DFT results

DFT-r2SCAN gives IrMn5 [Cmmm, No. 65] an average interband dielectric loss factor ε″ over the 800–2500 nm band of 27.